CdAu2GeS2Se2 (C2) was studied in DFT (PBEsol), where its conventional cell volume (Z = 2) equals 384.2 Å³.

Within DFT (PBE), the Pt-In compound PtIn2 (Fm-3m) is found to have a conventional cell volume of 271.7 Å³ and a number of formula units Z of 4.

Within DFT-LDA, Na2RbAsF6 (Fm-3m) is found to have a conventional cell volume of 729.8 Å³ and a number of atoms in the cell of 40.

Within r2SCAN+rVV10, Rb2CuAuBr6 (I4/mmm) is found to have a conventional cell volume of 604.0 Å³ and a number of atoms in the cell of 20.

NiP (nickel monophosphide) (Cmcm) was studied in SevenNet-l3i5 (machine-learned potential) (remark: doubtful: it relaxed to a cell whose proportions differ from the given one's by over 8%), where its conventional cell volume (Z = 4) equals 97.40 Å³.

Within DFT (PBEsol), KLiS (P63/mmc) is found to have a conventional cell volume (6 atoms) of 133.1 Å³.

manganese cobalt germanide (Mn5Co6Ge) (Immm) was studied in r2SCAN meta-GGA, where its conventional cell volume equals 275.4 Å³, its number of formula units Z equals 2 and its volume per atom equals 11.48 Å³.

ordered Sn0.25Si0.75O2 (C2/m) was studied in DFT (PBE), where its conventional cell volume (24 atoms) equals 217.6 Å³.